According to LDA, Pb3Sn2Se5 (space group I4/mmm, no. 139) (remark: doubtful: it includes the strain energy of another functional's geometry) has a ΔH_f of -0.52 eV atom⁻¹.

At the r2SCAN+rVV10 level, Bi3InTe4 (space group Pm, no. 6) shows a Bi 6s partial density of states at the Fermi level per eV per Bi atom of 0.013, a Bi 6p partial density of states at the Fermi level per eV per Bi atom of 0.12, an In 5s partial density of states at the Fermi level per eV per In atom of 0.22, an In 5p partial density of states at the Fermi level per eV per In atom of 0.046, a Te 5s partial density of states at the Fermi level per eV per Te atom of 0.007 and a Te 5p partial density of states at the Fermi level per eV per Te atom of 0.11.